DFT results

## GaIn$_4$Mg$_4$ in I4/mmm, #139
r2SCAN results
colour CIELAB (L*): 95
colour CIELAB (a*): -1
colour CIELAB (b*): -1
colour CIELAB (C*): 1

## Nb14MoZn in P4/mmm
r2SCAN results
colour CIELAB (L*): 84
colour CIELAB (a*): 3
colour CIELAB (b*): 7
colour CIELAB (C*): 7

## HfZr6In5 in P2/m
r2SCAN results
colour CIELAB (L*): 76
colour CIELAB (a*): 1
colour CIELAB (b*): 2
colour CIELAB (C*): 3

## Cu$_2$Hf$_3$Ti in P4mm, #99
r2SCAN results
colour CIELAB (L*): 79
colour CIELAB (a*): 0.00
colour CIELAB (b*): 0.00
colour CIELAB (C*): 0.00